r²SCAN+rVV10, from the Fermi surface run on Ba2RhH4 (space group I4/mmm, no. 139) finished: mean plasma energy ħω_p = 2.66 eV